Calculations on GeSi7C8 in P3m1 with GFN1-xTB (tight binding) yield a unit-cell volume of 182.6 Å³ and a number of formula units Z of 1.

Calculations on MnNb₁₁As₂Te₁₄ in Pm, #6 with DFT-r2SCAN yield a cell volume of 715.1 Å³, a number of atoms in the cell of 28 and a volume per atom of 25.54 Å³.

With DFT-r2SCAN, we obtain for Sc₂NiC₂ in P4/mbm, #127 a cell volume of 112.9 Å³ and a number of formula units Z of 2.

With r2SCAN+rVV10, we obtain for W₄S₃O₅ in Cm, #8 a cell volume V of 352.5 Å³ and a number of formula units Z of 2.